First-principles data

At the r2SCAN level, rhombohedral NaSmS2 [R-3m] shows an ε_inf of 4.90, an ε_ionic of 8.76, a refractive index (RI) of 2.21, a Δn of 0.282, a normal-incidence reflectance below the band gap of 0.143 and an electronic contribution to the polarizability of 12.8 Å³ per formula unit.
According to r2SCAN, triclinic Ba3Ga4O9 [P-1] has an optical dielectric constant calculated with r2SCAN of 3.23.
At the r2SCAN level, cubic Au2HfAl [Fm-3m] shows an average Bader charge of Au of -1.61 e, an average Bader charge of Hf of 1.83 e and an average Bader charge of Al of 1.38 e.
According to r2SCAN, tetragonal ZnBeS2 [P-4m2] has a Fröhlich coupling constant α for electrons of 0.733, a stabilisation energy of the electron polaron of 41 meV, a polaron-renormalized electron effective mass of 0.52 m₀, a Fröhlich polaron coupling constant for holes of 0.880, a polaronic binding energy of a hole of 49 meV and a polaron-renormalized hole effective mass of 0.76 m₀.
At the r2SCAN+rVV10 level, PdIr3Se8 [C2/m] shows a CIELAB lightness of 72, a colour parameter a* of -1, a CIE b* of 5 and a CIE 1976 a,b chroma of 5.
According to r2SCAN, orthorhombic Cr2RhIr [Cmmm] has a worst-axis resistivity scaling figure of merit ρ0 × λ of 9.00 ×10⁻¹⁶ Ω m².
At the r2SCAN+rVV10 level, orthorhombic GeH4 (monogermane) [P212121] shows a cell volume per atom of 12.8 A^3/atom.
According to MACE-MPA-0 (machine-learned potential), trigonal Sc6N [P-31m] has a lowest zone-centre optic mode frequency (negative when imaginary) of 132.6 cm^-1.
At the r2SCAN+D3(BJ) level, cubic CsZnSb [F-43m] shows a cell volume per atom of 34.4 A^3/atom.
According to r2SCAN, Ti3Ga2Sn [Cmmm] has a ħω_p of 3.95 eV, a √⟨v_F²⟩ of 4.44 ×10⁵ m/s, a ρλ of 15.5 ×10⁻¹⁶ Ω m², a plasma frequency along the direction where it is lowest of 3.05 eV, a maximum plasma frequency of 4.41 eV and a ρλ along the most favorable axis of 12.8 ×10⁻¹⁶ Ω m².
According to HSE06 + spin-orbit coupling, electrons in CuBSeS [Cc] has a thermopower S with 1e+18 carriers/cm³ at 600 K of -475 uV/K, a thermopower S with 1e+19 carriers/cm³ at 600 K of -281 uV/K and a thermopower S with 1e+20 carriers/cm³ at 600 K of -121 uV/K.
According to r2SCAN, Fe3N [C2221] has a CIELAB lightness of 79, a colour parameter a* of -1, a CIE b* of 4 and a CIE 1976 a,b chroma of 4.
According to HSE06, monoclinic Am2TiVO6 [C2/m] has a calculated smallest direct gap of 0.21 eV.
At the r2SCAN level, monoclinic Mg2Pd3Au4 [C2/m] shows an ε2^inter(0.5 eV) of 78, an ε2^inter(0.75 eV) of 39, an ε2^inter(1 eV) of 22, an ε2^inter(1.25 eV) of 13, an ε2^inter(1.5 eV) of 13 and an ε2^inter(2 eV) of 12.
In the lab, ZrSiO4 (zircon, I41/amd) shows a shear modulus of 109 GPa (single crystal, 298 K, isotropic average, nonmetamict) and a Young's modulus of 207 GPa (ceramic, 5-15% porosity). At the r2SCAN+rVV10 level, reidite (zirconium(IV) silicate) shows a shear modulus G of 118 GPa and a Young's modulus of 306 GPa.
According to r2SCAN, trigonal Y6MgSi2Se14 [P3] has a closest Si–Se contact distance of 2.25 Å, a closest Mg–Se contact distance of 2.69 Å and a closest Y–Se contact distance of 2.85 Å.
According to r2SCAN, orthorhombic PrIrGe [Pnma] has a 4p-projected electron count per Ge site in the occupied bands of 2.8 and an occupied Ge 4p band centre relative to EF of -3.49 eV.
According to HSE06, orthorhombic Na2PuCl5 [Cmcm] has a calculated smallest direct gap of 3.60 eV.
According to r2SCAN, tetragonal Ti6CoNi [I4/mmm] has a cell volume per atom of 15.2 A^3/atom.
According to r2SCAN with HSE06 band edges, Sb substituting for Sn (Sb_{Sn}) in tetragonal Ag2ZnSnS4 (AZTS) [I-42m] has an unpaired-electron count n_unp at a net charge of +1 of 0.00, an unpaired-electron count n_unp at a net charge of 0 of 1 and an unpaired-electron count n_unp at a net charge of -1 of 0.00.
According to r2SCAN, MgRh4Se8 [F-43m] has an ε2^inter(3 eV) of 12 and an ε2^inter(5 eV) of 6.3.
According to r2SCAN+rVV10 with HSE06 band edges, Cu substituting for Zn (Cu_{Zn}) in wurtzite zinc telluride [P63mc] has an unpaired-electron count n_unp at a net charge of 0 of 1 and an unpaired-electron count n_unp at a net charge of -1 of 0.00.
At the r2SCAN+rVV10 level, C6H4CdN6O8Pb2 [C2/c] shows an energy above the hull (EAH) of 0.0 meV/atom, an E_coh per atom of 5.11 eV per atom, a density of 4.72 g/cm3 and a DFT+SOC formation energy of -0.833 eV per atom.
At the MACE-MPA-0 (machine-learned potential) level, Sr2ScCuO6 [Fm-3m] shows a G_VRH of 62.99 GPa, a VRH-averaged elastic modulus E of 162.0 GPa, an elastic tensor component C11 of 224.9 GPa, an elastic tensor component C12 of 76.64 GPa, an elastic tensor component C44 of 56.49 GPa and a Poisson's ratio (Hill) of 0.286.
At the HSE06 + spin-orbit coupling level, free carriers (electrons) in tetragonal AgCd2GaS4 [I-42m] shows a thermopower S with 1e+18 carriers/cm³ at 300 K of -278 uV/K, a thermopower S with 1e+19 carriers/cm³ at 300 K of -110 uV/K and a thermopower S with 1e+20 carriers/cm³ at 300 K of -29 uV/K.
According to r2SCAN with HSE06 band edges, the AuGa2/cadmium selenide (000-1) contact (remark: this method failed a lab check: a barrier's change between two contacts on one III–V crystal; this method failed a lab check: a barrier's change between two nitrides or other such compounds on Si or Ge) has an n-SBH of -0.314 eV and a p-SBH of 1.73 eV.
According to r2SCAN shifted to the HSE06 gap, monoclinic K2ZnNp3O12 [C2/m] has a refractive index n (λ → ∞) of 1.99, an ε_inf of 3.94, an index of refraction n for 589 nm light of 2.06, a long-wavelength refractive-index anisotropy of 0.046, a birefringence at 589 nm of 0.084 and an Abbe no. of 17.
At the r2SCAN level, K3(B12H12)I [R-3m] shows a potassium electric field gradient (Vzz) of -1.49 ×10²¹ V/m², an EFG asymmetry (K) of 0.33, an abs(CQ) for K of 2.17 MHz, a position of the highest-frequency peak in the potassium NQR spectrum of 1.10 MHz, an iodine electric field gradient (Vzz) of -3.94 ×10²¹ V/m² and an EFG asymmetry (I) of 0.00.
According to r2SCAN, orthorhombic Ca2Ag(110) surface [Pnma] (5.3 Å thin film) has a γ_surf of 0.58 J/m2.
At the r2SCAN+rVV10 level, rhombohedral ordered Ba0.5Sr0.5Te [R-3m] (300 K) shows a phonon thermal conductivity of 7.1 W/mK, an isotope-pure lattice thermal conductivity (LTC) of 7.3 W/mK, a lattice thermal conductivity at a grain size of 100 nm of 5.1 W/mK, a lattice component of thermal diffusivity of 7.0 mm²/s, an isochoric heat capacity Cv of 1.02 MJ/(m³ K) and a heat-capacity-weighted anharmonic linewidth (% of frequency) of 0.87.
According to r2SCAN+rVV10, monoclinic C3H10BF4N [P21/m] has an abs(CQ) for N of 0.986 MHz and a position of the highest-frequency peak in the nitrogen NQR spectrum of 0.756 MHz.
At the r2SCAN level, orthorhombic Na4Cr2O8·3H2O [Fdd2] shows an energy above the hull (EAH) of 0.0 meV/atom, an E_coh per atom of 4.13 eV per atom and a density of 2.49 g/cm3.